Calculated properties

compound  space group  functional  cell volume V (12 atoms) [Å³]  volume per atom [Å³]
Sr2RhO3  Immm, orthorhombic  DFT-r2SCAN  179.9  14.99